Calculated properties

[LDA] CuGaSi (P4/nmm): conventional cell volume (6 atoms) = 91.25 Å³
[PBEsol] SnGeO4 (Cmmm): volume of the conventional unit cell (12 atoms) = 129.3 Å³
[GFN1-xTB (tight binding)] Si2GeC (P63mc): volume of the conventional unit cell = 132.9 Å³, number of formula units Z = 2, volume per atom = 16.61 Å³
[LDA] AlB2-type NbB2 (P6/mmm): volume of the conventional unit cell = 26.84 Å³, number of atoms in the cell = 3
[r2SCAN] AgSbH6 (Fm-3m): cell volume (32 atoms) = 410.7 Å³
[r2SCAN] Ca2GeO4 (Pnma): volume of the conventional unit cell (28 atoms) = 404.3 Å³
[MS-PBEl] TaNbSi2C4 (P3m1): volume of the unit cell = 98.67 Å³, number of formula units Z = 1
[GFN1-xTB (tight binding)] WMo2VS8 (Imm2) (remark: doubtful: it relaxed to a cell whose proportions differ from the given one's by over 8%): unit cell volume = 406.6 Å³, number of atoms in the cell = 24
[PBEsol] Mg2CdGeO4 (Cm): unit cell volume = 202.0 Å³, number of atoms in the cell = 16, volume per atom = 12.63 Å³
[r2SCAN] Ra3(AsO4)2 (R-3m): unit cell volume (hexagonal axes) = 659.9 Å³, number of formula units Z = 3
[r2SCAN] HfRuSi (P-62m): cell volume (Z = 3) = 139.2 Å³
[r2SCAN] MoPF6 (R-3): volume of the unit cell (hexagonal axes) = 318.8 Å³, number of atoms in the cell = 24